First-principles data

| crystal | space group | method | result |
|---|---|---|---|
| Hg3Te2I2 | C2, monoclinic | rev-vdW-DF2 | volume of the unit cell (Z = 2) 515.5 Å³ |
| MoLu2O6 | P321, trigonal | r2SCANh | unit-cell volume (27 atoms) 342.6 Å³; volume per atom 12.69 Å³ |
| Al6CuPt2 | P-3m1, trigonal | DFT-r2SCAN | volume of the unit cell (Z = 1) 150.4 Å³ |
| IrPTe | Pbca, orthorhombic | HSEsol | unit-cell volume (24 atoms) 438.0 Å³; volume per atom 18.25 Å³ |
| Ba3GeSi2O9 | P1 | DFT-r2SCAN | cell volume V 260.4 Å³; number of atoms in the cell 15 |
| BaAu2AgZn2 | C2/m | r2SCAN+D3(BJ) | volume of the conventional unit cell (Z = 2) 258.9 Å³ |
| PtCaP | I41md, tetragonal | DFT-r2SCAN | unit-cell volume 234.3 Å³; number of atoms in the cell 12; volume per atom 19.53 Å³ |
| L21 InCu2Lu | - | DFT-HSE06 | cell volume V 282.5 Å³; number of atoms in the cell 16 |
| TaAuO3 | R-3c, rhombohedral | SevenNet-l3i5+D3(BJ) (machine-learned potential) | cell volume (hexagonal axes, 30 atoms) 369.7 Å³ |
| InAg4Na19Ge8Se28 | P-1, triclinic | HSEsol | cell volume V 1526 Å³; number of formula units Z 1 |
| TaHf3CN3 | Pm-3m, cubic | DFT (LDA) | unit cell volume (8 atoms) 88.76 Å³ |
| Ni5CoFe6 | P2/m, monoclinic | PET-OMat-S (machine-learned potential) | cell volume (Z = 1) 134.4 Å³; volume per atom 11.20 Å³ |
| beta-HgS | - | r2SCAN+D3(BJ) | volume of the unit cell 206.0 Å³; number of atoms in the cell 8; volume per atom 25.75 Å³ |
| Hg5Br3Cl | Cm, monoclinic | r2SCAN+D3 | volume of the conventional unit cell (18 atoms) 532.6 Å³; volume per atom 29.59 Å³ |
| Nb2SiB | P63/mmc, hexagonal | MACE-MPA-0 (machine-learned potential) | unit cell volume (Z = 2) 115.7 Å³ |
| Ni5V | F-43m, cubic | r2SCAN+rVV10 | conventional cell volume 262.6 Å³; number of atoms in the cell 24 |
| AgMgLu | P-62m, hexagonal | DFT-r2SCAN | volume of the unit cell 200.3 Å³; number of formula units Z 3 |
| Ag8Cu | Immm, orthorhombic | DFT-r2SCAN | volume of the unit cell 300.2 Å³; number of atoms in the cell 18; volume per atom 16.68 Å³ |
| perovskite KZnF3 | Pm-3m | vdW-DF-cx | unit-cell volume (5 atoms) 67.50 Å³; volume per atom 13.50 Å³ |
| PdPt2Fe3 | P2/m, monoclinic | DFT-PBEsol | volume of the unit cell (Z = 1) 79.94 Å³ |
| GaCoNd3S7 | P63, hexagonal | DFT-r2SCAN | unit cell volume (24 atoms) 527.0 Å³; volume per atom 21.96 Å³ |
| Fe2Pt3Cu2 | Cmmm | DFT-r2SCAN | cell volume V (Z = 2) 189.1 Å³; volume per atom 13.51 Å³ |
| FeCsP2O7 | P21/c, monoclinic | r2SCAN+U | unit cell volume 628.3 Å³; number of atoms in the cell 44 |
| ZrRh3Ge2 | P63/mmc | DFT-r2SCAN | cell volume V 183.5 Å³; number of formula units Z 2; volume per atom 15.29 Å³ |